Computed values

Calculations on Mg replacing Al (MgAl) in tetragonal ordered AgIn0.5Al0.5Se2 [I-4, #82] (at the defect's most favorable μ limit) with r2SCAN+rVV10 with HSE06 band edges yield a formation energy with Fermi level in mid gap of 0.50 eV.
With r2SCAN, we obtain for triclinic VPO5 [P-1, #2] a net moment of 0.0 μB/atom.
With PET-OMAD-S (machine-learned potential), we obtain for rock-salt KF (+1.6% biaxial (111) strain at constant perpendicular cell length) an energy relative to the unstrained cell of 2.064 meV/atom and a mean in-plane stress, positive in tension of 1.065 GPa.
With r2SCAN+rVV10, we obtain for monoclinic LiBeGaCl4 [P21/m, #11] a calculated band gap of 4.2 eV.
Calculations on hexagonal CaLaNi4Pt6 [P6/mmm, #191] (double counting: fixed, kelvin: 600) with PBEsol+DMFT at 600 K with a fixed double counting yield a magnetic ions' share of the states at the poorer edge of the gap by DMFT, taken as 0 if there is no gap or a wide band sets it of 0.00 %.
Calculations on monoclinic La2PdAl2 [C2/m, #12] with r2SCAN yield an interband ε2 (3 eV) of 9.2 and an interband ε2 (5 eV) of 7.2.
With r2SCAN, we obtain for hexagonal SrIn5 [P6/mmm, #191] a calculated band gap of 0.0 eV.
Calculations on rhombohedral SrLa2ZrO6 [R3, #146] with r2SCAN yield an elastic constant (C15) of 9.4 GPa.